DFT results

Within r²SCAN, ZrRu3C (Pm-3m) is found to have a unit cell volume of 67.65 Å³, a number of formula units Z of 1 and a volume per atom of 13.53 Å³. CsCoO2 (Fd-3m) was studied in r²SCAN+rVV10, where its volume of the conventional unit cell equals 583.7 Å³ and its number of atoms in the cell equals 32. NaZnP (P213) was studied in r²SCAN+rVV10, where its cell volume (Z = 4) equals 245.8 Å³. Within r²SCAN, Y2NiSb (Amm2) is found to have a unit cell volume of 191.4 Å³, a number of formula units Z of 2 and a volume per atom of 23.92 Å³. Within PBEsol, InAlAs2 (P-3m1) is found to have a unit cell volume of 81.90 Å³, a number of atoms in the cell of 4 and a volume per atom of 20.48 Å³. colquiriite LiCaAlF6 was studied in HSE06+D3, where its unit cell volume (18 atoms) equals 205.4 Å³ and its volume per atom equals 11.41 Å³. Within LDA, FeMn4 (I4/m) (remark: not the ground state; doubtful) is found to have a unit cell volume of 99.92 Å³ and a number of formula units Z of 2. ordered CuCl0.5Br0.5 (P3m1) was studied in r²SCAN, where its cell volume equals 84.49 Å³ and its number of atoms in the cell equals 4. Eu2Ag12As7 (P-6) was studied in PBE+U, where its volume of the unit cell equals 431.8 Å³, its number of formula units Z equals 1 and its volume per atom equals 20.56 Å³. ordered In0.2Ga0.8As (I-4) was studied in r²SCAN, where its cell volume V (20 atoms) equals 475.9 Å³. NaAuO2 (C2/m) was studied in optPBE-vdW, where its cell volume V (Z = 2) equals 111.3 Å³. Within PET-OMAD-S (machine-learned potential), InAuSb2 (Cmmm) is found to have a unit-cell volume (Z = 2) of 205.6 Å³ and a volume per atom of 25.70 Å³. Within r²SCAN, Sr2RuH4 (I4/mmm) is found to have a unit cell volume of 210.3 Å³, a number of atoms in the cell of 14 and a volume per atom of 15.02 Å³. Within PET-OMat-S (machine-learned potential), Nb5WMo4 (P4/mmm) is found to have a unit cell volume of 169.7 Å³, a number of formula units Z of 1 and a volume per atom of 16.97 Å³. Within TM, RbCdIrBr6 (P312) is found to have a volume of the unit cell (Z = 1) of 305.7 Å³. Within r²SCAN, Rh (Fm-3m) is found to have a conventional cell volume (4 atoms) of 55.08 Å³ and a volume per atom of 13.77 Å³. Ca2LaLuCu2Se6 (Pm) was studied in PBEsol, where its unit cell volume equals 285.6 Å³, its number of formula units Z equals 1 and its volume per atom equals 23.80 Å³. Mg7Se6Te (R3m) was studied in SevenNet-l3i5 (machine-learned potential), where its unit-cell volume (hexagonal axes, 42 atoms) equals 1176 Å³ and its volume per atom equals 27.99 Å³. Al (Fm-3m) was studied in WC, where its volume of the conventional unit cell (4 atoms) equals 64.95 Å³. Within GAM, BaZrP2 (R-3m) is found to have a cell volume V (hexagonal axes) of 300.9 Å³, a number of atoms in the cell of 12 and a volume per atom of 25.08 Å³. Within r²SCAN, double perovskite Ba2MgMoO6 is found to have a unit cell volume (40 atoms) of 530.5 Å³. Within LDA, SrPtZn2Ga (Imm2) is found to have a cell volume of 188.5 Å³, a number of atoms in the cell of 10 and a volume per atom of 18.85 Å³. Within HSE06, Mo10AlSn (C2/m) is found to have a cell volume of 375.6 Å³, a number of formula units Z of 2 and a volume per atom of 15.65 Å³. NbMoSe4 (P-6m2) was studied in optB86b-vdW, where its unit cell volume equals 126.1 Å³ and its number of formula units Z equals 1. Within AM05, HfSiO4 (I41/amd) is found to have a volume of the unit cell of 257.0 Å³ and a number of atoms in the cell of 24. Ta2CuAl5 (P4/mmm) was studied in r²SCAN, where its conventional cell volume equals 123.7 Å³, its number of formula units Z equals 1 and its volume per atom equals 15.46 Å³. Ga2AlPTe3 (Cm) was studied in vdW-DF3-opt1, where its cell volume (Z = 2) equals 382.6 Å³ and its volume per atom equals 27.33 Å³. Within r²SCAN+rVV10, CSe2 (Pna21) is found to have a unit-cell volume of 350.2 Å³ and a number of formula units Z of 4. Within PET-MAD-S 1.6 (machine-learned potential), Ta (Cccm) is found to have a unit cell volume of 219.7 Å³ and a number of atoms in the cell of 12. MnCuSn2S6 (Pm) was studied in rev-vdW-DF2, where its unit-cell volume equals 227.6 Å³ and its number of atoms in the cell equals 10. Within r²SCAN, Ba2Pt4Sn3As (P-4m2) is found to have a unit cell volume of 236.5 Å³ and a number of formula units Z of 1. Mo4Ag (P-1) was studied in HSE06, where its unit cell volume equals 78.92 Å³, its number of formula units Z equals 1 and its volume per atom equals 15.78 Å³.